Sr$_3$MoO$_6$ [C2/m, #12], under 20 GPa / evGW@r2SCAN / theoretical E$_g$ 4.63 eV
LaTiC [Pmmn] / SG4 / theoretical E$_g$ 0.00 eV
ZnSbSe$_2$I [C2/m, #12] / HSE06 hybrid DFT / theoretical E$_g$ 1.92 eV
CsBe$_4$P$_2$As [P4/mmm, #123] / B3LYP / theoretical E$_g$ 1.74 eV